Computed values

- Ga<sub>2</sub>Cd<sub>3</sub> (space group P-3m1, trigonal): LDA unit cell volume 105.9 Å³, number of formula units Z 1, volume per atom 21.17 Å³
- BaB2PbO6 (space group R-3): vdW-DF2 unit cell volume (hexagonal axes) 452.0 Å³, number of formula units Z 3, volume per atom 15.07 Å³
- In<sub>6</sub>NP<sub>4</sub>As (space group P3m1, trigonal): GFN1-xTB (tight binding) unit cell volume (Z = 1) 303.2 Å³
- Ga<sub>2</sub>Ir<sub>3</sub>Mg (space group P4/mmm, tetragonal): r²SCAN unit cell volume 84.36 Å³, number of formula units Z 1
- CdAg<sub>2</sub>Lu<sub>2</sub>S<sub>5</sub> (space group C2/m, monoclinic): r²SCAN unit cell volume (20 atoms) 413.2 Å³
- VZnCdO<sub>4</sub> (space group P4<sub>3</sub>22, tetragonal): PBE+U unit cell volume (28 atoms) 339.9 Å³
- PtNa<sub>2</sub>H<sub>3</sub> (space group Immm, orthorhombic): GGA-PBEsol unit cell volume 150.8 Å³, number of atoms in the cell 12
- CoIrZr (space group Imma, orthorhombic): GGA-PBEsol unit cell volume 178.0 Å³, number of atoms in the cell 12
- Bi<sub>2</sub>Te<sub>2</sub>S (space group R-3m, rhombohedral): HSE06+D3 unit cell volume (hexagonal axes, 15 atoms) 442.5 Å³, volume per atom 29.50 Å³
- BiAcCs<sub>2</sub>Se<sub>4</sub> (space group P2/m, monoclinic): r2SCAN+rVV10 unit cell volume (8 atoms) 287.0 Å³
- Rh<sub>3</sub>Y<sub>2</sub>Ge (space group R-3m, rhombohedral): r²SCAN unit cell volume (hexagonal axes, Z = 3) 317.7 Å³, volume per atom 17.65 Å³
- Pr<sub>2</sub>LaN<sub>3</sub> (space group Immm, orthorhombic): r²SCAN unit cell volume 216.5 Å³, number of atoms in the cell 12
- rhenium hexafluoride (space group R-3m, rhombohedral): r2SCAN+rVV10 unit cell volume (hexagonal axes) 370.9 Å³, number of atoms in the cell 21, volume per atom 17.66 Å³
- VCuCl2F (space group C2/m): BLYP unit cell volume (10 atoms) 194.8 Å³
- Ag3AuIn2(SO4)6 (space group P-1): r2SCANh unit cell volume (36 atoms) 487.4 Å³
- NiNb<sub>2</sub>As (space group P2<sub>1</sub>/m, monoclinic): GGA-PBEsol unit cell volume 120.6 Å³, number of formula units Z 2, volume per atom 15.07 Å³
- 1T-PtS2 (space group P-3m1): GFN1-xTB (tight binding) unit cell volume (3 atoms) 48.18 Å³
- Ta<sub>2</sub>Ti (space group P-3m1, trigonal): GGA-PBE unit cell volume 53.79 Å³, number of formula units Z 1
- B4 Ti1 Y1 (space group P6/mmm, #191): HSE unit cell volume (Z = 1) 60.21 Å³
- W<sub>3</sub>Ag<sub>4</sub>Ta (space group Im-3m, cubic): PET-OMat-S (machine-learned potential) unit cell volume (16 atoms) 270.1 Å³
- weberite FeCuNa<sub>2</sub>F<sub>7</sub> (space group C2/c, monoclinic): r2SCAN+U unit cell volume 1103 Å³, number of formula units Z 8, volume per atom 12.53 Å³
- FeK<sub>2</sub>GeTe<sub>4</sub> (space group I-42m, tetragonal): M06-SX unit cell volume 524.2 Å³, number of atoms in the cell 16
- GaAlP2 (space group I-42d): r2SCAN+D3(BJ) unit cell volume 322.5 Å³, number of atoms in the cell 16, volume per atom 20.16 Å³
- ZnRuY<sub>2</sub> (space group P4/mmm, tetragonal): GGA-PBEsol unit cell volume 81.90 Å³, number of atoms in the cell 4